Computed values

- monoclinic Ba5 Cr1 N5 [C2/m], at T = 600 K: r2SCAN+rVV10 percentage ratio of third-order to harmonic forces under classical thermal sampling 21, percentage contribution of four-phonon processes to the scattering of heat-carrying phonons 9, 100 × κC/(κP + κC) 16
- monoclinic O16 Se1 Sr2 Te1 V4 [C2/m], +1.5% [100] uniaxial strain, lateral dimensions fixed: DFT-HSE06 theoretical lowest direct band-gap energy E_dir 2.550 eV
- tetragonal Al5 Rh1 [P4/mmm]: PET-OMat-S (machine-learned potential) c44 22.95 GPa, Poisson's ratio (Voigt–Reuss–Hill average) 0.332, polycrystalline longitudinal sound velocity 5.769 km/s, aggregate shear-wave velocity VS 2.894 km/s, elastic Debye temperature θD 386.6 K
- orthorhombic Ir3 Mo1 [Pmmn]: DFT-r2SCAN ρλ figure of merit along the worst transport axis 11.5 ×10⁻¹⁶ Ω m²